{"compound": "Fe2Sb3Se", "space_group": "Pm", "method": "DFT (r2SCAN)", "unit-cell volume [Å³]": 120.7, "number of formula units Z": 1, "volume per atom [Å³]": 20.12}
{"compound": "Ca2CdSn", "space_group": "Fm-3m", "method": "r2SCAN+SOC", "unit-cell volume [Å³]": 446.8, "number of formula units Z": 4}
{"compound": "Co3NiCu4", "space_group": "Fmm2, orthorhombic", "method": "DFT (r2SCAN)", "unit cell volume [Å³]": 357.9, "number of atoms in the cell": 32}
{"compound": "In2AlBN4", "space_group": "Pm, monoclinic", "method": "DFT-PBEsol", "volume of the unit cell (Z = 1) [Å³]": 90.93, "volume per atom [Å³]": 11.37}
{"compound": "Ag2CaPbBr6", "space_group": "R3, rhombohedral", "method": "hybrid DFT (HSE06)", "cell volume V (hexagonal axes) [Å³]": 946.6, "number of atoms in the cell": 30, "volume per atom [Å³]": 31.55}
{"compound": "Ni3GeSb", "space_group": "Pnma, orthorhombic", "method": "DFT (r2SCAN)", "cell volume V (Z = 4) [Å³]": 276.6, "volume per atom [Å³]": 13.83}
{"compound": "cubic antiperovskite Ca3GeO", "space_group": "Pm-3m, cubic", "method": "SevenNet-0 (machine-learned potential)", "cell volume V (5 atoms) [Å³]": 106.4}
{"compound": "CuSeO3", "space_group": "P-1", "method": "DFT (LDA)", "remark": "not the ground state", "volume of the conventional unit cell [Å³]": 127.8, "number of formula units Z": 2, "volume per atom [Å³]": 12.78}
{"compound": "HfWVTe6", "space_group": "P3m1, trigonal", "method": "rev-vdW-DF2", "unit cell volume (Z = 1) [Å³]": 238.4}
{"compound": "HfZrV10", "space_group": "C2/m, monoclinic", "method": "MACE-MPA-0 (machine-learned potential)", "volume of the conventional unit cell [Å³]": 359.6, "number of formula units Z": 2}
{"compound": "CuPt-type InGaAs2", "method": "CHGNet 0.3.0 (machine-learned potential)", "volume of the conventional unit cell (hexagonal axes, 12 atoms) [Å³]": 319.6, "volume per atom [Å³]": 26.63}
{"compound": "NbV2Cr21", "space_group": "C2/m", "method": "MACE-MPA-0 (machine-learned potential)", "cell volume V (48 atoms) [Å³]": 587.5}
{"compound": "BaSrAuSb", "space_group": "F-43m, cubic", "method": "DFT-PBEsol", "unit-cell volume [Å³]": 502.2, "number of formula units Z": 4, "volume per atom [Å³]": 31.39}
{"compound": "La2AlGaO6", "space_group": "C2/m, monoclinic", "method": "DFT-PBE", "unit cell volume [Å³]": 233.1, "number of formula units Z": 2, "volume per atom [Å³]": 11.65}
{"compound": "HgSnAs2", "space_group": "I-42d, tetragonal", "method": "r2SCAN+rVV10", "unit-cell volume (16 atoms) [Å³]": 449.4, "volume per atom [Å³]": 28.09}
{"compound": "MnIrP", "space_group": "F-43m, cubic", "method": "DFT (r2SCAN)", "unit cell volume [Å³]": 184.0, "number of atoms in the cell": 12}
{"compound": "Tl3YSc2Te6", "space_group": "C2/m, monoclinic", "method": "r2SCAN+rVV10", "volume of the conventional unit cell (Z = 2) [Å³]": 770.6}
{"compound": "CaGe2", "space_group": "P42/mnm", "method": "DFT-PBEsol", "cell volume (6 atoms) [Å³]": 186.6}
{"compound": "UO", "space_group": "Fm-3m", "method": "DFT-PBE", "cell volume V [Å³]": 114.6, "number of formula units Z": 4}
{"compound": "Ga15NbSe40", "space_group": "P1, triclinic", "method": "r2SCAN+rVV10", "cell volume [Å³]": 1438, "number of formula units Z": 1}
{"compound": "Zn3Y2Mn", "space_group": "P4/mmm", "method": "PET-OMat-S (machine-learned potential)", "unit-cell volume (6 atoms) [Å³]": 119.2}
{"compound": "Pt6Si2Ge", "space_group": "P-6, hexagonal", "method": "DFT-PBEsol", "cell volume V [Å³]": 131.6, "number of atoms in the cell": 9}
{"compound": "epsilon-Ti2N", "space_group": "P42/mnm", "method": "DFT-PBEsol", "volume of the unit cell (6 atoms) [Å³]": 72.18}
{"compound": "Cd5Hg2S7", "space_group": "R3m, rhombohedral", "method": "Stillinger-Weber (force field)", "cell volume V (hexagonal axes, 42 atoms) [Å³]": 1047}